Within DFT-HSE06, the (1 0 0) face of monoclinic Ni3GeS4 (C2) (NiGe termination above S, from the bulk band edges) is found to have a surface electron affinity of 4.08 eV.
The (0001) face of hexagonal NbRu3 (P6_3/mmc) (4.3 Å film) was studied in DFT-PBEsol, where its density of states within about 0.2 eV of the Fermi level equals 1.274 states/eV per atom.